First-principles data

We ran r2SCAN on tetragonal CuLiNa2O2 (P42/mnm) and found that its in-plane (ab) hole effective mass is 5.8 mₑ and its c-axis hole mass mh,c is 4.6 mₑ.
We ran r2SCAN on rhombohedral Bi3InNa4S8 (R-3m) and found that its in-plane (ab) hole effective mass is 1.4 mₑ and its c-axis hole mass mh,c is 6.0 mₑ.
When rhombohedral AgCrSe2 (R3m) is calculated with r2SCAN, the in-plane (ab) hole effective mass is 1.5 mₑ and the c-axis hole mass mh,c is 4.2 mₑ.
When monoclinic AtRhTe (C2/m) is calculated with r2SCAN+rVV10, the mh at 8° to the (100) plane normal is 0.61 mₑ, the hole effective mass along the b axis is 1.1 mₑ and the mh* (8° from c) is 1.7 mₑ.